compound & space group & functional & result \\
\hline
In₃Co₂ & C2/m, monoclinic & DFT (r2SCAN) & convex hull distance ΔE_hull 86 meV per atom; cohesive energy Ec 3.25 eV atom⁻¹; total density of states (TDOS) at EF 0.33 per eV per atom; bare linear specific-heat coefficient γb 3.90 mJ/(mol K²); D_calc 8.38 g/cm3 \\
Co₅Cu & Cmmm, orthorhombic & PBEsol+DMFT & γel 171.78 mJ/(mol K²) \\
InPd₂Np₂ & P4/mbm, tetragonal & DFT (r2SCAN) & convex hull distance ΔE_hull 0.0 meV per atom; cohesive energy Ec 4.55 eV atom⁻¹; total density of states (TDOS) at EF 0.54 per eV per atom; bare linear specific-heat coefficient γb 6.40 mJ/(mol K²); D_calc 11.53 g/cm3; ΔHf (incl. SOC) -0.631 eV atom⁻¹ \\
InPt₂Sc₃ & P4/mmm, tetragonal & DFT (r2SCAN) & convex hull distance ΔE_hull 39 meV per atom; cohesive energy Ec 5.36 eV atom⁻¹; total density of states (TDOS) at EF 0.56 per eV per atom; bare linear specific-heat coefficient γb 7.92 mJ/(mol K²); D_calc 9.14 g/cm3; ΔHf (incl. SOC) -1.036 eV atom⁻¹ \\
CrVB₄ & I4̄m2, tetragonal & DFT (r2SCAN) & convex hull distance ΔE_hull 16 meV per atom; cohesive energy Ec 6.03 eV atom⁻¹; total density of states (TDOS) at EF 0.32 per eV per atom; bare linear specific-heat coefficient γb 4.44 mJ/(mol K²); D_calc 5.21 g/cm3 \\
SnAl₂O₄ & Ama2, orthorhombic & DFT (r2SCAN) & constant-volume heat capacity (Cv, 50 K) 21.7 J/(mol K); constant-volume heat capacity (Cv, 100 K) 50.4 J/(mol K); constant-volume heat capacity (Cv, 200 K) 94.5 J/(mol K); constant-volume heat capacity (Cv, 298 K) 122.5 J/(mol K); constant-volume heat capacity (Cv, 600 K) 156.8 J/(mol K); constant-volume heat capacity (Cv, 1000 K) 167.3 J/(mol K) \\
AlB₂N₂P & I4̄m2, tetragonal & PET-OMAD-S (machine-learned potential) & lowest q = 0 optical phonon frequency ν_opt (minus sign if imaginary) 292.7 cm^-1; mean linear expansion coefficient α at 300 K 4.582 ppm/K; α⊥c(300 K) 4.247 ppm/K; linear thermal expansion coefficient parallel to the c axis at 300 K 5.253 ppm/K; Grüneisen coefficient at a temperature of 300 K 1.083; Cp (300 K) 87.84 J/(mol K) \\
PdNi₄La₂Si₃ & P4̄m2, tetragonal & DFT (r2SCAN) & convex hull distance ΔE_hull 92 meV per atom; cohesive energy Ec 5.13 eV atom⁻¹; total density of states (TDOS) at EF 0.71 per eV per atom; bare linear specific-heat coefficient γb 16.8 mJ/(mol K²); D_calc 7.11 g/cm3 \\